DFT results

Compound  Space group  System  Method  Result
LaYSe3  Cmcm  (130) face  r²SCAN+rVV10  surface energy 0.71 J/m^2
Ta2Ru3IrAl2  P4mm  -  vdW-DF-cx  density of states within about 0.2 eV of the Fermi energy 0.511 states/eV per atom
CaRhBi3  Amm2  -  r²SCAN+rVV10  ρλ along the worst axis 23.1 ×10⁻¹⁶ Ω m²
BaGaGe  P-6m2  -  r²SCAN  unscreened Drude plasma energy 3.82 eV; minimum principal-axis bare plasma energy ħω_p,min 2.32 eV; lowest plasmon frequency 11.44 eV; percentage of solar radiation absorbed by an opaque slab 57 %; visible light transmittance of a 10 nm film 29 %; hyperbolic bandwidth 0.22 eV
Ti3VAl2C2  P3m1  -  r²SCAN  min. optical phonon freq. at Γ (imag. as negative) 103.8 1/cm
rubidium tetrachlorocuprate (Rb2CuCl4)  Cmce  -  r²SCAN+U+rVV10  volume magnetization μ_0M 0.060 T
Fm-3m SrTe(100) on P21/c TaON(100)  -  -  r²SCAN+rVV10 with HSE06 band edges  hole barrier from the film into the substrate 2.47 eV; electron barrier from the substrate into the film 1.59 eV
Cs2SiSe4  C2/m  -  HSE06  electronic dielectric constant 3.98; n 2.00; optical birefringence 0.219; reflectivity below the band gap 0.110; α_e 29.1 Å³ per formula unit
Ba2Al2Bi3  C2/m  -  r²SCAN+rVV10  mean energy of the filled bismuth 6p states measured from the Fermi level -2.44 eV
Pd2AgGa8  C2/m  -  r²SCAN  hyperbolic bandwidth 0.00 eV; interband ε_2 averaged over 800–2500 nm 65
WAl4  P1  substitutional Bi impurity at the W site (11-fold site), substituted fraction x = 1/6  PBEsol  density of states within about 0.4 eV of the Fermi energy 0.314 states/eV per atom
YRuIrGa2  I-4m2  -  r²SCAN  occupation n_4d per Y atom 1.8; mean energy of the filled yttrium 4d states measured from the Fermi level -2.66 eV; occupation n_4d per Ru atom 7.5; mean energy of the filled ruthenium 4d states measured from the Fermi level -1.83 eV; occupation n_5d per Ir atom 8.1; mean energy of the filled iridium 5d states measured from the Fermi level -2.56 eV
ordered LaPd2In0.5Ga1.5  P-4m2  -  r²SCAN  real part of the dielectric constant at a wavelength of 633 nm -10; imaginary part of the relative permittivity at 633 nm 13
K2TeF7  C2/c  -  r²SCAN  absolute local spin moment on Te including SOC 0.15 Bohr magnetons
melilite-type Ca2ZnGe2O7  -  CB electrons  HSE06 with spin–orbit coupling  absolute Seebeck coefficient S(T = 300 K) at doping level N = 1e+18 cm⁻³ -381 μV K⁻¹; absolute Seebeck coefficient S(T = 300 K) at doping level N = 1e+19 cm⁻³ -193 μV K⁻¹; absolute Seebeck coefficient S(T = 300 K) at doping level N = 1e+20 cm⁻³ -58 μV K⁻¹
LaPdAl2  Cmcm  (010) face, La-terminated, with 2 Al beneath  r²SCAN  mean of the two principal surface stresses (tension positive) 0.5 N/m